Computed values

r²SCAN run on Ti3CAsN (space group P-3m1) finished: 3d orbital population per Ti atom (occupied states) = 2.7, DOS-weighted average of E − EF over occupied Ti 3d states = -3.14 eV, 2p orbital population per C atom (occupied states) = 3.4, DOS-weighted average of E − EF over occupied C 2p states = -3.43 eV, 4s orbital population per As atom (occupied states) = 1.6, DOS-weighted average of E − EF over occupied As 4s states = -11.66 eV
r²SCAN run on Cu2Au7Ga2 (space group C2/m) finished: 4p orbital population per Ga atom (occupied states) = 2.5, DOS-weighted average of E − EF over occupied Ga 4p states = -4.15 eV
r2SCAN+rVV10 run on Cs2GdScSe4 (space group P-3m1) finished: 4p orbital population per Se atom (occupied states) = 4.9, selenium 4p band centre (filled states only, valence band top at zero) = -1.57 eV
r2SCAN+U+rVV10 run on rhombohedral I8MnRb6 (space group R-3) finished: 4p orbital population per Rb atom (occupied states) = 6.0, rubidium 4p band centre (filled states only, valence band top at zero) = -9.83 eV, 3d orbital population per Mn atom (occupied states) = 5.2, manganese 3d band centre (filled states only, valence band top at zero) = -3.53 eV, 5p orbital population per I atom (occupied states) = 5.7, iodine 5p band centre (filled states only, valence band top at zero) = -0.86 eV
r²SCAN run on L21 InNi2Sc finished: 5p orbital population per In atom (occupied states) = 2.7, DOS-weighted average of E − EF over occupied In 5p states = -3.08 eV
r²SCAN run on Ru2GaGe (space group P4/mmm) finished: 4d orbital population per Ru atom (occupied states) = 7.5, DOS-weighted average of E − EF over occupied Ru 4d states = -2.28 eV, 4s orbital population per Ga atom (occupied states) = 1.0, DOS-weighted average of E − EF over occupied Ga 4s states = -7.54 eV, 4p orbital population per Ga atom (occupied states) = 2.0, DOS-weighted average of E − EF over occupied Ga 4p states = -4.15 eV
r²SCAN run on monoclinic ordered PtGe0.5Si0.5 (space group P21/m) finished: 5d orbital population per Pt atom (occupied states) = 8.9, DOS-weighted average of E − EF over occupied Pt 5d states = -4.75 eV, 4s orbital population per Ge atom (occupied states) = 1.5, DOS-weighted average of E − EF over occupied Ge 4s states = -9.51 eV, 4p orbital population per Ge atom (occupied states) = 2.7, DOS-weighted average of E − EF over occupied Ge 4p states = -4.81 eV
r²SCAN run on La4Ni3RuSi4 (space group P-4m2) finished: 4d orbital population per Ru atom (occupied states) = 7.4, DOS-weighted average of E − EF over occupied Ru 4d states = -2.88 eV, 3p orbital population per Si atom (occupied states) = 2.9, DOS-weighted average of E − EF over occupied Si 3p states = -3.07 eV
r2SCAN+U run on orthorhombic dicalcium ferrite (space group Pbam) finished: 3d orbital population per Fe atom (occupied states) = 5.7, iron 3d band centre (filled states only, valence band top at zero) = -5.27 eV, 2p orbital population per O atom (occupied states) = 5.3, oxygen 2p band centre (filled states only, valence band top at zero) = -2.44 eV
r²SCAN run on orthorhombic CoMnSn (space group Pmmn) finished: 3d orbital population per Mn atom (occupied states) = 5.7, DOS-weighted average of E − EF over occupied Mn 3d states = -2.78 eV, 3d orbital population per Co atom (occupied states) = 8.0, DOS-weighted average of E − EF over occupied Co 3d states = -2.01 eV, 5s orbital population per Sn atom (occupied states) = 1.5, DOS-weighted average of E − EF over occupied Sn 5s states = -8.18 eV
r²SCAN run on monoclinic BaMg2Sr6 (space group C2/m) finished: 5p orbital population per Ba atom (occupied states) = 6.0, DOS-weighted average of E − EF over occupied Ba 5p states = -14.55 eV
r2SCAN+rVV10 run on C20H12CuN2O4 (space group C2/c) finished: 2p orbital population per C atom (occupied states) = 2.6, carbon 2p band centre (filled states only, valence band top at zero) = -5.33 eV, 2p orbital population per O atom (occupied states) = 4.7, oxygen 2p band centre (filled states only, valence band top at zero) = -3.64 eV
r²SCAN run on orthorhombic NbPdPtRu (space group Pmmm) finished: 5d orbital population per Pt atom (occupied states) = 8.8, DOS-weighted average of E − EF over occupied Pt 5d states = -4.06 eV
r²SCAN run on Zr2CoCuZn (space group P21/m) finished: 4d orbital population per Zr atom (occupied states) = 3.3, DOS-weighted average of E − EF over occupied Zr 4d states = -2.04 eV, 3d orbital population per Co atom (occupied states) = 7.9, DOS-weighted average of E − EF over occupied Co 3d states = -1.97 eV, 3d orbital population per Cu atom (occupied states) = 9.7, DOS-weighted average of E − EF over occupied Cu 3d states = -3.52 eV
r²SCAN run on ScPtAl2 (space group Cmcm) finished: 3d orbital population per Sc atom (occupied states) = 1.8, DOS-weighted average of E − EF over occupied Sc 3d states = -2.05 eV, 5d orbital population per Pt atom (occupied states) = 9.0, DOS-weighted average of E − EF over occupied Pt 5d states = -4.28 eV, 3p orbital population per Al atom (occupied states) = 2.4, DOS-weighted average of E − EF over occupied Al 3p states = -3.32 eV
r2SCAN+rVV10 run on monoclinic Mg(NO3)2·2H2O (space group P21/c) finished: 2p orbital population per N atom (occupied states) = 1.8, nitrogen 2p band centre (filled states only, valence band top at zero) = -7.61 eV, 1s orbital population per H atom (occupied states) = 0.3, hydrogen 1s band centre (filled states only, valence band top at zero) = -6.63 eV, 2p orbital population per O atom (occupied states) = 4.7, oxygen 2p band centre (filled states only, valence band top at zero) = -3.19 eV